DFT results

InBr (space group Fm-3m, #225)
functional: CHGNet 0.3.0 (machine-learned potential)
unit cell volume (8 atoms): 298.5 Å³

ErAl2 (space group Fd-3m, #227)
functional: MACE-MPA-0 (machine-learned potential)
unit cell volume: 481.0 Å³
number of atoms in the cell: 24

Cs2CaCl4 (space group I4/mmm, #139)
functional: HSE06
conventional cell volume (14 atoms): 510.1 Å³
volume per atom: 36.43 Å³

Hf3In2Al (space group P4/mmm, #123)
functional: PBEsol
cell volume: 119.7 Å³
number of formula units Z: 1

Ruddlesden-Popper BaLa2Fe2O7
functional: r2SCAN
volume of the unit cell: 320.9 Å³
number of atoms in the cell: 24

MgZnAl (space group F-43m, #216)
functional: r2SCAN
unit cell volume (12 atoms): 230.1 Å³

Cs2Ni2Mo3O12 (space group P213)
functional: r²SCAN+U
cell volume V (76 atoms): 1251 Å³

inverse spinel MgIn2O4 (space group Imma, #74)
functional: r2SCAN
unit cell volume: 350.3 Å³
number of formula units Z: 4